{"compound": "BiHf₁₅N₈", "space_group": "#44", "method": "DFT (r2SCAN)", "net spin moment [μ_B/atom]": 0.0}